First-principles data

1. Mg2Co3Ga [No. 166]: MS-PBEl conventional cell volume (hexagonal axes, 18 atoms) 253.0 Å³
2. tetragonal bismuth oxychloride: rVV10 cell volume (Z = 2) 115.9 Å³
3. TiOsSb [No. 157]: DFT (PBEsol) conventional cell volume 160.4 Å³, number of formula units Z 3
4. W2Ru3Pt3 [No. 187]: PET-OMat-S (machine-learned potential) conventional cell volume (Z = 1) 118.7 Å³, volume per atom 14.84 Å³
5. SiTe [Cmc21]: rev-vdW-DF2 volume of the unit cell 226.5 Å³, number of formula units Z 4, volume per atom 28.31 Å³
6. Al2GeSiTe6 [No. 146]: r²SCAN+rVV10 volume of the conventional unit cell (hexagonal axes, 30 atoms) 875.4 Å³
7. CuAl5Te8 [F-43m]: r²SCAN+rVV10 unit cell volume 1505 Å³, number of formula units Z 4
8. Li4CoPdO6 [No. 5]: r²SCAN+U volume of the unit cell (Z = 2) 203.8 Å³
9. GaAl3Sb4 [No. 160]: OFR2 volume of the unit cell (hexagonal axes, 24 atoms) 693.0 Å³
10. TaW2Nb [No. 216]: DFT (PBEsol) cell volume 263.4 Å³, number of formula units Z 4
11. ilmenite NaSbO3 [R-3]: DFT (PBEsol) conventional cell volume (hexagonal axes) 394.5 Å³, number of formula units Z 6
12. rock-salt calcium selenide: r2SCAN meta-GGA volume of the conventional unit cell (Z = 4) 209.8 Å³
13. V3Co [No. 223]: PW91 unit cell volume (Z = 2) 100.4 Å³
14. C4H6N6O3 [No. 15]: rVV10 cell volume V 720.2 Å³, number of formula units Z 4, volume per atom 9.477 Å³
15. Hg4Se3S [Pm]: rev-vdW-DF2 unit cell volume (8 atoms) 213.4 Å³, volume per atom 26.68 Å³
16. ScAlTe3 [No. 36]: r²SCAN+rVV10 conventional cell volume (Z = 4) 627.8 Å³
17. Ba3AgAu [P-1]: r2SCAN meta-GGA unit cell volume 416.7 Å³, number of atoms in the cell 10
18. CSi3 [No. 156]: GFN1-xTB (tight binding) volume of the conventional unit cell (4 atoms) 65.15 Å³, volume per atom 16.29 Å³
19. CaPaNi2P2 [No. 164]: r2SCAN meta-GGA unit cell volume 103.4 Å³, number of atoms in the cell 6
20. V5Se4 [No. 87]: DFT (PBEsol) unit cell volume (Z = 2) 275.8 Å³, volume per atom 15.32 Å³
21. RuOS [No. 65]: PET-OMAD-S (machine-learned potential) cell volume 159.9 Å³, number of atoms in the cell 12
22. FrLiMgTe2 [No. 119]: PET-MAD-S 1.6 (machine-learned potential) unit-cell volume 347.6 Å³, number of formula units Z 2
23. TiHg [No. 123]: r2SCAN meta-GGA unit cell volume (2 atoms) 37.20 Å³
24. YSc2InN4 [No. 25]: PET-OMat-S (machine-learned potential) volume of the conventional unit cell (Z = 1) 101.8 Å³, volume per atom 12.73 Å³